{"compound": "monoclinic PrAl3(BO3)4", "method": "r2SCAN shifted to the HSE06 gap", "remark": "4f levels left out", "onset of direct absorption at 1 per μm [eV]": 7.17, "theoretical onset above band gap [eV]": 0.35, "onset of direct absorption at 10 per μm [eV]": 8.04, "direct absorption at 589 nm [per μm]": 0.00, "efficiency of an ideal solar cell 0.5 μm thick by direct absorption [%]": 0.0}
{"compound": "RbTaMoO6", "space_group": "Imma", "method": "r2SCAN shifted to the HSE06 gap", "onset of direct absorption at 1 per μm [eV]": 3.61, "theoretical onset above band gap [eV]": 0.15, "onset of direct absorption at 10 per μm [eV]": 3.90, "direct absorption at 589 nm [per μm]": 0.00, "efficiency of an ideal solar cell 0.5 μm thick by direct absorption [%]": 0.8}